First-principles data

When In2GaAlSb4 (P3m1) is calculated with MACE-MPA-0 (machine-learned potential), the cell volume V is 262.7 Å³ and the number of atoms in the cell is 8.

We ran DFT-LDA on YMgAl (P-62m) and found that its cell volume V (9 atoms) is 201.6 Å³ and its volume per atom is 22.40 Å³.

When Zr2Cu3In2 (R-3m) is calculated with r²SCAN, the cell volume V (hexagonal axes) is 387.6 Å³, the number of formula units Z is 3 and the volume per atom is 18.46 Å³.

We ran PET-MAD-S 1.6 (machine-learned potential) on InGa2AlAs4 (P-42m) and found that its cell volume V (8 atoms) is 193.4 Å³.

We ran rev-vdW-DF2 on graphite (C) (P6_3/mmc) and found that its cell volume V (4 atoms) is 34.83 Å³.

We ran r²SCAN on NaCaInF6 (P3) and found that its cell volume V is 104.2 Å³ and its number of atoms in the cell is 9.

When Cd3ZnSe4 (I-42m) is calculated with r²SCAN+rVV10, the cell volume V is 428.2 Å³ and the number of atoms in the cell is 16.

When BaAl2TiO6 (I-42m) is calculated with SevenNet-l3i5 (machine-learned potential), the cell volume V (20 atoms) is 219.4 Å³.